Calculated properties

| crystal | theory | remark | result |
|---|---|---|---|
| orthorhombic LaYO3(100)/monoclinic Ba2ZnO3(001) junction | r²SCAN+rVV10 | - | separation work 1.21 J m⁻²; d_min (film–substrate) 2.33 Å; interface dipole (ID) 1.33 eV |
| cubic NaCl(100)/tetragonal LaSF(001) junction, coincidence cell 2 | r²SCAN+rVV10 | - | separation work 0.221 J m⁻²; d_min (film–substrate) 3.02 Å; interface dipole (ID) -0.443 eV |
| F-43m AlAs(100) on F-43m CdSe(110) | r²SCAN+rVV10 | - | separation work 1.10 J m⁻²; d_min (film–substrate) 2.43 Å; interface dipole (ID) 0.80 eV |
| monoclinic GaTe(20-1)/rhombohedral RbLuS2(10-14) junction | r²SCAN+rVV10 | - | separation work 0.26 J m⁻²; d_min (film–substrate) 3.32 Å; interface dipole (ID) 0.10 eV |
| hexagonal Tc(0001)/hexagonal Os(0001) junction | r²SCAN+rVV10 | - | separation work 6.53 J m⁻²; d_min (film–substrate) 2.70 Å; contact potential -0.700 eV |
| Fm-3m KCl(100) on Fm-3m CaTe(100), fit 2 | r²SCAN+rVV10 | - | separation work 0.215 J m⁻²; d_min (film–substrate) 3.05 Å; interface dipole (ID) -0.676 eV |
| cubic Cu(100)/tetragonal BaO2(001) junction | r²SCAN+rVV10 | this method failed a lab check: work of separation | separation work 1.73 J m⁻² |
| cubic Li(100)/cubic BaMoO3(100) junction, coincidence cell 3 | r²SCAN+rVV10 | - | separation work 1.99 J m⁻²; d_min (film–substrate) 1.89 Å; contact potential -0.334 eV |
| rock salt-structured ZrC(001)/La(111) interface | r²SCAN+rVV10 | - | ideal work of separation (W_sep) 2.10 J m⁻²; adhesion work (no more than twice the surface energy of the metal) 1.70 J m⁻²; contact angle 0 °; interlayer distance at the interface 2.53 Å |
| tetragonal Ti5Si4(001)/cubic MgCu2(100) junction | r²SCAN+rVV10 | - | separation work 3.34 J m⁻²; d_min (film–substrate) 2.31 Å; contact potential -0.636 eV |